{"formula": "HfZr3O8", "sg": "I-42m", "case": "Nd_Zr, 2b (0 0 0.5), allowed μi giving the lowest defect E_form", "xc": "r2SCAN with HSE06 band edges", "energy of formation for net charge +1 with the electron chemical potential at the VBM [eV]": 1.04, "energy of formation for net charge -1 with the electron chemical potential at the VBM [eV]": 2.99}
{"formula": "HfNi6Si4", "sg": "P-6m2", "xc": "DFT-r2SCAN", "G-modulus [GPa]": 84, "Young's modulus of elasticity [GPa]": 222}